DFT (r2SCAN) predicts that tetragonal Rh₄Zn (I4/m) has a free-carrier plasma energy without interband screening of 3.39 eV, an unscreened plasma energy (minimum over polarisation directions) of 3.32 eV, a position of the lowest plasmon resonance of 22.61 eV, a Q_LSP (−ε′/ε″) at 633 nm of 0.70, a solar absorptivity of the opaque material of 24 % and a visible transmittance T_vis at a film thickness of 10 nm of 11 %.
DFT (r2SCAN) gives tetragonal ScFeSi (I4/mmm) a free-carrier plasma energy without interband screening of 3.21 eV, a position of the lowest plasmon resonance of 17.14 eV, a Q_LSP (−ε′/ε″) at 633 nm of 0.05, a solar absorptivity of the opaque material of 47 %, a visible transmittance T_vis at a film thickness of 10 nm of 32 % and a width of the hyperbolic region of 0.00 eV.
DFT (r2SCAN) predicts that tetragonal CaPd₂SnSb (P4/nmm) has a free-carrier plasma energy without interband screening of 5.24 eV, an unscreened plasma energy (minimum over polarisation directions) of 5.12 eV, a position of the lowest plasmon resonance of 13.23 eV, a Q_LSP (−ε′/ε″) at 633 nm of 1.1, a solar absorptivity of the opaque material of 37 % and a visible transmittance T_vis at a film thickness of 10 nm of 51 %.
DFT (r2SCAN) predicts that orthorhombic PtCu₂Au₅ (Pbam) has a free-carrier plasma energy without interband screening of 6.29 eV, an unscreened plasma energy (minimum over polarisation directions) of 6.14 eV, a Q_LSP (−ε′/ε″) at 633 nm of 0.72, a solar absorptivity of the opaque material of 30 %, a visible transmittance T_vis at a film thickness of 10 nm of 31 % and a width of the hyperbolic region of 0.00 eV.
DFT (r2SCAN) predicts that MoPt2-type VNi₂ has a free-carrier plasma energy without interband screening of 5.43 eV, an unscreened plasma energy (minimum over polarisation directions) of 3.25 eV, a position of the lowest plasmon resonance of 13.00 eV, a solar absorptivity of the opaque material of 36 %, a visible transmittance T_vis at a film thickness of 10 nm of 9 % and a width of the hyperbolic region of 0.00 eV.
DFT (r2SCAN) gives orthorhombic BaZn₃Al₂ (Cmcm) a free-carrier plasma energy without interband screening of 3.56 eV, an unscreened plasma energy (minimum over polarisation directions) of 3.17 eV, a position of the lowest plasmon resonance of 11.10 eV, a Q_LSP (−ε′/ε″) at 633 nm of 0.23, a solar absorptivity of the opaque material of 34 % and a visible transmittance T_vis at a film thickness of 10 nm of 14 %.
DFT (r2SCAN) gives Zr2Ni2P3 (C2/m) a free-carrier plasma energy without interband screening of 2.60 eV, an unscreened plasma energy (minimum over polarisation directions) of 2.54 eV, a position of the lowest plasmon resonance of 19.63 eV, a solar absorptivity of the opaque material of 47 %, a visible transmittance T_vis at a film thickness of 10 nm of 27 % and a width of the hyperbolic region of 0.00 eV.
DFT (r2SCAN) gives Sc4RhPd2Ag (R-3m) a free-carrier plasma energy without interband screening of 5.15 eV, an unscreened plasma energy (minimum over polarisation directions) of 5.06 eV, a position of the lowest plasmon resonance of 11.31 eV, a Q_LSP (−ε′/ε″) at 633 nm of 0.52, a solar absorptivity of the opaque material of 38 % and a visible transmittance T_vis at a film thickness of 10 nm of 49 %.
DFT (r2SCAN) predicts that TiNiB (Cmcm) has a free-carrier plasma energy without interband screening of 4.32 eV, an unscreened plasma energy (minimum over polarisation directions) of 1.59 eV, a position of the lowest plasmon resonance of 18.59 eV, a solar absorptivity of the opaque material of 44 %, a visible transmittance T_vis at a film thickness of 10 nm of 19 % and a width of the hyperbolic region of 0.40 eV.
DFT (r2SCAN) gives La5Ni2Ge (I4/mcm) a free-carrier plasma energy without interband screening of 2.36 eV, an unscreened plasma energy (minimum over polarisation directions) of 1.63 eV, a position of the lowest plasmon resonance of 11.15 eV, a Q_LSP (−ε′/ε″) at 633 nm of 0.14, a solar absorptivity of the opaque material of 38 % and a visible transmittance T_vis at a film thickness of 10 nm of 22 %.
DFT (r2SCAN) gives monoclinic La₃Pd₄Cu₂ (C2/m) a free-carrier plasma energy without interband screening of 3.48 eV, an unscreened plasma energy (minimum over polarisation directions) of 2.89 eV, a position of the lowest plasmon resonance of 9.59 eV, a solar absorptivity of the opaque material of 47 %, a visible transmittance T_vis at a film thickness of 10 nm of 25 % and a width of the hyperbolic region of 0.00 eV.
DFT (r2SCAN) gives orthorhombic YNi₂Ga₅ (Immm) a free-carrier plasma energy without interband screening of 5.25 eV, an unscreened plasma energy (minimum over polarisation directions) of 4.82 eV, a position of the lowest plasmon resonance of 14.62 eV, a solar absorptivity of the opaque material of 40 %, a visible transmittance T_vis at a film thickness of 10 nm of 18 % and a width of the hyperbolic region of 0.00 eV.
DFT (r2SCAN) gives tetragonal Y₂AuAl₂ (P4/mbm) a free-carrier plasma energy without interband screening of 2.91 eV, an unscreened plasma energy (minimum over polarisation directions) of 2.83 eV, a position of the lowest plasmon resonance of 13.41 eV, a solar absorptivity of the opaque material of 48 %, a visible transmittance T_vis at a film thickness of 10 nm of 26 % and a width of the hyperbolic region of 0.00 eV.
DFT (r2SCAN) predicts that monoclinic Ni₈BAs₂ (C2/m) has a free-carrier plasma energy without interband screening of 3.70 eV, an unscreened plasma energy (minimum over polarisation directions) of 2.95 eV, a position of the lowest plasmon resonance of 17.72 eV, a Q_LSP (−ε′/ε″) at 633 nm of 0.09, a solar absorptivity of the opaque material of 42 % and a visible transmittance T_vis at a film thickness of 10 nm of 26 %.
DFT (r2SCAN) gives monoclinic Ag₂Au₃Ga₂ (C2/m) a free-carrier plasma energy without interband screening of 5.85 eV, an unscreened plasma energy (minimum over polarisation directions) of 5.24 eV, a Q_LSP (−ε′/ε″) at 633 nm of 0.99, a solar absorptivity of the opaque material of 25 %, a visible transmittance T_vis at a film thickness of 10 nm of 22 % and a width of the hyperbolic region of 0.00 eV.
DFT (r2SCAN) gives tetragonal Ta₄MoCr (P4/mmm) a free-carrier plasma energy without interband screening of 5.93 eV, an unscreened plasma energy (minimum over polarisation directions) of 3.58 eV, a position of the lowest plasmon resonance of 14.70 eV, a solar absorptivity of the opaque material of 38 %, a visible transmittance T_vis at a film thickness of 10 nm of 19 % and a width of the hyperbolic region of 0.00 eV.
r2SCAN+rVV10 gives rhombohedral Y₂SnAs (R3̄m) a free-carrier plasma energy without interband screening of 3.76 eV, an unscreened plasma energy (minimum over polarisation directions) of 1.95 eV, a position of the lowest plasmon resonance of 15.26 eV, an interband absorption onset energy of 0.33 eV, a solar absorptivity of the opaque material of 51 % and a visible transmittance T_vis at a film thickness of 10 nm of 37 %.
DFT (r2SCAN) gives rhombohedral Li₈InO₆ (R3̄) a free-carrier plasma energy without interband screening of 1.34 eV, a position of the lowest plasmon resonance of 1.48 eV, an energy width of the transparent range above the plasmon of 1.05 eV, a solar absorptivity of the opaque material of 80 %, a visible transmittance T_vis at a film thickness of 10 nm of 94 % and a width of the hyperbolic region of 0.00 eV.
DFT (r2SCAN) predicts that orthorhombic TaMo₃ (Imma) has a free-carrier plasma energy without interband screening of 6.50 eV, an unscreened plasma energy (minimum over polarisation directions) of 5.58 eV, a position of the lowest plasmon resonance of 11.10 eV, a Q_LSP (−ε′/ε″) at 633 nm of 0.08, a solar absorptivity of the opaque material of 35 % and a visible transmittance T_vis at a film thickness of 10 nm of 16 %.
DFT (r2SCAN) gives orthorhombic FePd₃ (Imm2) a free-carrier plasma energy without interband screening of 5.45 eV, an unscreened plasma energy (minimum over polarisation directions) of 4.79 eV, a position of the lowest plasmon resonance of 7.96 eV, a Q_LSP (−ε′/ε″) at 633 nm of 0.39, a solar absorptivity of the opaque material of 33 % and a visible transmittance T_vis at a film thickness of 10 nm of 19 %.
DFT (r2SCAN) gives orthorhombic La₄Ni₃Pd (Pmm2) a free-carrier plasma energy without interband screening of 4.24 eV, an unscreened plasma energy (minimum over polarisation directions) of 3.39 eV, a position of the lowest plasmon resonance of 11.45 eV, a Q_LSP (−ε′/ε″) at 633 nm of 0.09, a solar absorptivity of the opaque material of 42 % and a visible transmittance T_vis at a film thickness of 10 nm of 23 %.
DFT (r2SCAN) predicts that cubic TiWCr₄ (F4̄3m) has a free-carrier plasma energy without interband screening of 4.10 eV, a position of the lowest plasmon resonance of 10.34 eV, a solar absorptivity of the opaque material of 38 %, a visible transmittance T_vis at a film thickness of 10 nm of 8 % and an interband ε_2 averaged over 800–2500 nm of 34.
r2SCAN+rVV10 predicts that Ba8Pt3Cu (R-3m) has a free-carrier plasma energy without interband screening of 2.45 eV, an unscreened plasma energy (minimum over polarisation directions) of 2.30 eV, a position of the lowest plasmon resonance of 2.73 eV, an energy width of the transparent range above the plasmon of 0.00 eV, a Q_LSP (−ε′/ε″) at 633 nm of 0.43 and a solar absorptivity of the opaque material of 51 %.
DFT (r2SCAN) predicts that monoclinic RaMg₃Pb₂ (C2/m) has a free-carrier plasma energy without interband screening of 1.95 eV, an unscreened plasma energy (minimum over polarisation directions) of 1.54 eV, a position of the lowest plasmon resonance of 9.70 eV, a solar absorptivity of the opaque material of 45 %, a visible transmittance T_vis at a film thickness of 10 nm of 18 % and a width of the hyperbolic region of 0.00 eV.